Simulation summary

At the r²SCAN level, Ba9Ge4O (I4/m) shows a vibrational entropy (50 K) of 158 J/(mol K), a vibrational entropy (100 K) of 339 J/(mol K), a vibrational entropy (200 K) of 561 J/(mol K), a vibrational entropy (298 K) of 696 J/(mol K), a vibrational entropy (600 K) of 938 J/(mol K) and a vibrational entropy (1000 K) of 1116 J/(mol K).
At the r²SCAN level, double perovskite Sr2InOsO6 shows a vibrational entropy (50 K) of 17 J/(mol K), a vibrational entropy (100 K) of 64 J/(mol K), a vibrational entropy (200 K) of 157 J/(mol K), a vibrational entropy (298 K) of 232 J/(mol K), a vibrational entropy (600 K) of 387 J/(mol K) and a vibrational entropy (1000 K) of 510 J/(mol K).
According to r²SCAN, orthorhombic Fe5Ge3 (Cmcm) has an energy above hull of 120 meV/atom, a cohesive energy of 4.31 eV/atom, a states at Fermi level of 0.53 per eV per atom, an unenhanced Sommerfeld coefficient of 10.00 mJ/(mol K²) and a density of 8.07 g/cm³.
According to r²SCAN, orthorhombic NH4CsF2 (Pnma) has an isochoric heat capacity (50 K) of 40.8 J/(mol K), an isochoric heat capacity (100 K) of 68.0 J/(mol K), an isochoric heat capacity (200 K) of 94.4 J/(mol K), an isochoric heat capacity (298 K) of 108.0 J/(mol K), an isochoric heat capacity (600 K) of 134.4 J/(mol K) and an isochoric heat capacity (1000 K) of 158.4 J/(mol K).